First-principles data

| crystal | symmetry | method | result |
|---|---|---|---|
| SrO2 | No. 139 | HSE06 | unit-cell volume 83.88 Å³; number of formula units Z 2; volume per atom 13.98 Å³ |
| Tl2MnO3 | C2/c | r²SCAN+U | unit-cell volume (Z = 4) 397.7 Å³; volume per atom 16.57 Å³ |